Computed values

## orthorhombic Co20FeMnPd2 (space group Amm2)
DFT (PBEsol) results
V/N: 10.9 Å^3/atom

## monoclinic Ni4Y2Zr3 (space group P21/c)
DFT (r2SCAN) results
V/N: 19.0 Å^3/atom

## monoclinic Au6Mn2Pt (space group C2/m)
DFT (r2SCAN) results
V/N: 16.7 Å^3/atom

## tetragonal Ag2Mg (space group I4/mmm)
DFT (r2SCAN) results
V/N: 17.7 Å^3/atom